DFT results

Compound; Symmetry; Method; Result
GaLa2Ru3; R-3m; GGA-PBEsol; "unit-cell volume (hexagonal axes) 330.1 Å³; number of formula units Z 3"
NOCl; P21/c; rVV10; unit-cell volume (Z = 4) 230.5 Å³
ClH2LiO; Pmma; TM; "volume of the conventional unit cell (10 atoms) 107.7 Å³; volume per atom 10.77 Å³"
Fe3Mo6N2Rh; P21; r²SCAN; "unit cell volume (24 atoms) 304.3 Å³; volume per atom 12.68 Å³"
Hf3La4O12; R-3; GGA-PBE; unit cell volume (hexagonal axes, Z = 3) 789.5 Å³
C2InLa6Sb; Fm-3m; AM05; unit cell volume (40 atoms) 1090 Å³
CuMnBr4; P2/c; r2SCAN+U+rVV10; "unit cell volume 293.0 Å³; number of formula units Z 2"
ordered In0.25Ga0.5Al0.25As; Cm; r²SCAN; cell volume V (16 atoms) 386.0 Å³
S8Sb3Tl3U; R-3m; r2SCAN+rVV10; "unit cell volume (hexagonal axes, 45 atoms) 1223 Å³; volume per atom 27.17 Å³"
B1 hafnium monocarbide; -; r2SCAN+rVV10; unit cell volume (8 atoms) 99.28 Å³
CoCsPrS3; Cmcm; r2SCAN+rVV10; "volume of the unit cell (24 atoms) 679.7 Å³; volume per atom 28.32 Å³"
S8SnW2; P-3m1; rev-vdW-DF2; unit cell volume (11 atoms) 289.9 Å³
Co3Pt2Si10; I4/mmm; PET-OMat-S (machine-learned potential); unit cell volume (30 atoms) 422.9 Å³
hexagonal close-packed rhenium; -; GGA-PBEsol; "cell volume 29.11 Å³; number of atoms in the cell 2"
Mo3Na2S4; P-1; r²SCAN; volume of the conventional unit cell (Z = 2) 330.7 Å³
SrPbSSe; P4/mmm; r2SCAN0; "unit cell volume 113.7 Å³; number of formula units Z 1"
B9Mg2N9Na4Se16Sn6; P3m1; r2SCAN+rVV10; volume of the conventional unit cell (46 atoms) 851.5 Å³
Cd2Lu; P6/mmm; BEEF-vdW; "volume of the conventional unit cell (Z = 1) 73.31 Å³; volume per atom 24.44 Å³"
CrAlCl6; R3; rev-vdW-DF2; "unit-cell volume (hexagonal axes) 527.0 Å³; number of atoms in the cell 24"
O8PbSr2V2; R3m; r2SCAN+U; "unit cell volume (hexagonal axes, 39 atoms) 555.4 Å³; volume per atom 14.24 Å³"
chalcopyrite silver indium diselenide; I-42d; AM05; conventional cell volume (Z = 4) 441.7 Å³
CaO4SnZn2; Pmm2; r²SCAN; "unit cell volume (Z = 1) 128.3 Å³; volume per atom 16.03 Å³"
Ag2Au3Sn3; P63/mcm; r²SCAN; "volume of the conventional unit cell 346.2 Å³; number of formula units Z 2; volume per atom 21.64 Å³"
Si7Sn; R3; DFT-LDA; "conventional cell volume (hexagonal axes) 454.2 Å³; number of formula units Z 3; volume per atom 18.92 Å³"
In8Al4P10SbAs; Cm; PBE+D3; unit cell volume (48 atoms) 1199 Å³
AgLi; P4/mmm; DFT-LDA; volume of the conventional unit cell (Z = 1) 28.34 Å³
BaCaTe3Zn; Cmcm; r²SCAN; "cell volume (24 atoms) 808.5 Å³; volume per atom 33.69 Å³"
Ho6O12Ru; R-3; r²SCAN; "unit cell volume (hexagonal axes) 751.3 Å³; number of formula units Z 3; volume per atom 13.18 Å³"
LuAgBi2; P4/nmm; r²SCAN; "unit-cell volume 205.4 Å³; number of formula units Z 2"
TaW3Mo2; Amm2; SevenNet-0 (machine-learned potential); "unit cell volume (Z = 2) 197.1 Å³; volume per atom 16.42 Å³"
O2PbSn; R3m; GGA-PBE; "cell volume (hexagonal axes, Z = 3) 228.0 Å³; volume per atom 19.00 Å³"
Mn4Pt2Si; Pmmm; r²SCAN; "cell volume V (7 atoms) 105.8 Å³; volume per atom 15.11 Å³"